{"compound": "Ba2CaIn2As4", "space_group": "C2/m, No. 12", "method": "r²SCAN+rVV10", "isochoric heat capacity (50 K) [J/(mol K)]": 101.7, "isochoric heat capacity (100 K) [J/(mol K)]": 171.9, "isochoric heat capacity (200 K) [J/(mol K)]": 208.8, "isochoric heat capacity (298 K) [J/(mol K)]": 216.9, "isochoric heat capacity (600 K) [J/(mol K)]": 222.3, "isochoric heat capacity (1000 K) [J/(mol K)]": 224.1}
{"compound": "Dy2HfS5", "space_group": "Pnma, No. 62", "method": "DFT (r2SCAN)", "isochoric heat capacity (50 K) [J/(mol K)]": 48.0, "isochoric heat capacity (100 K) [J/(mol K)]": 108.8, "isochoric heat capacity (200 K) [J/(mol K)]": 164.8, "isochoric heat capacity (298 K) [J/(mol K)]": 182.4, "isochoric heat capacity (600 K) [J/(mol K)]": 195.2, "isochoric heat capacity (1000 K) [J/(mol K)]": 197.6}